Simulation summary

DFT-PBEsol predicts that Cd₃S₃TeZn (space group No. 160) has an electron effective mass m* of 0.10 m_e. v2-sregTM gives CsMg2Cd2As3 (space group Pmmm) an electron effective mass m* of 0.12 m_e.